Computed values

As3 Cs1 Mg4 (P4/mmm, no. 123) was studied in PET-OMAD-S (machine-learned potential), where its entropy S at T = 298.15 K equals 283.60 J/(mol K).

Within r²SCAN, Ga5 Ge1 Mg6 (Cmmm, no. 65) is found to have an energy above the ground-state hull of 97 meV/atom, an atomisation energy per atom of 2.48 eV/atom, an electronic density of states at the Fermi level N(E_F) of 0.34 per eV per atom, a bare linear specific-heat coefficient γ_b of 9.5 mJ/(mol K²) and a density ρ of 4.24 g/cm^3.

Pt3 Si2 Sr1 (P63/mmc, no. 194) was studied in r²SCAN, where its energy above the ground-state hull equals 77 meV/atom, its atomisation energy per atom equals 5.58 eV/atom, its electronic density of states at the Fermi level N(E_F) equals 0.39 per eV per atom, its bare linear specific-heat coefficient γ_b equals 5.46 mJ/(mol K²), its density ρ equals 10.87 g/cm^3 and its E_form (SOC) equals -0.855 eV/atom.

Within PBEsol+DMFT, Ba2 Ga10 Ir1 Rh3 (Cm, no. 8) is found to have a linear specific heat coefficient γ of 14.72 mJ/(mol K²).